Calculations on F6 Mg1 Rb4 [R3̄c, No. 167] with DFT (r2SCAN) yield an avg. Bader vol. (Rb) of 25.5 Å^3, an avg. Bader vol. (Mg) of 4.6 Å^3 and an avg. Bader vol. (F) of 16.2 Å^3.

Calculations on Al1 C2 Hf1 [P4/mmm, No. 123] (-1.2% uniaxial strain parallel to [001]) with DFT (r2SCAN) yield a cell volume per atom of 11.3 Å³/atom.

Calculations on a Rh(111) coating on K2NiF4-type Sr₂TiO₄(001) with r²SCAN+rVV10 (remark: this method failed a lab check: a work of adhesion's change between two substrates) yield a reversible work per unit area to separate the interface into two free surfaces of 1.13 J/m², an adhesion energy Wad (capped at twice the metal's surface energy) of 1.13 J/m² and a contact angle (CA) of 125 °.

Calculations on ordered In₀.₂₅Al₀.₇₅N [I4̄2m, No. 121] with r²SCAN+rVV10 yield a ΔHf of -1.25 eV per atom.

Calculations on 6R-lead(II) iodide with r²SCAN+rVV10 yield a lowest zone-center optical phonon frequency (negative if imaginary) of 60.12 cm⁻¹, an isotropic average of the lattice thermal conductivity tensor at room temperature of 0.872 W/m-K, a lattice thermal conductivity perpendicular to the c axis at room temperature of 1.065 W/m-K, a c-axis lattice thermal conductivity at room temperature of 0.486 W/m-K and an average κL at room temperature (isotopically pure) of 0.872 W/m-K.

With DFT (PBEsol), we obtain for Se2 Sn1 Te3 Zn4 [R3m, No. 160] (remark: doubtful) a DOS within ~0.2 eV of EF of 0.157 states/eV per atom.

With DFT (r2SCAN), we obtain for Ba4 In3 Rh2 [C2/m, No. 12] an average net Bader charge per Ba atom of 0.96 e, an average net Bader charge per Rh atom of -1.16 e and an average net Bader charge per In atom of -0.50 e.

With DFT (r2SCAN), we obtain for a disordered solid solution of AgRh₀.₅In₀.₅O₂ [R3̄m, No. 166] a mixing energy of 6.5 meV per atom, an Ω (regular solution model) of 0.104 eV per shared site, a ρ of 7.54 g/cm^3 and a relative volume deviation from Vegard's law of -0.2 %.

Calculations on RbOsCl6 [R-3m] with hybrid DFT (HSE06) yield a calculated band gap of 2.19 eV.

With DFT (r2SCAN), we obtain for Ag2 Al1 In1 Pd2 Zr2 [P4̄m2, No. 115] a spectral reflectance R(λ) at 450 nm of 37 %, a spectral reflectance R(λ) at 550 nm of 42 %, a spectral reflectance R(λ) at 633 nm of 44 % and a spectral reflectance R(λ) at 650 nm of 45 %.

Calculations on Ca1 P4 [P2₁/c, No. 14] with DFT (r2SCAN) yield a ρ of 2.35 g/cm^3 and a cohesive energy of the solid of 3.72 eV per atom.

With DFT (r2SCAN), we obtain for O6 Pu1 Rb3 Sr2 [C2/m, No. 12] a calculated band gap of 1.36 eV.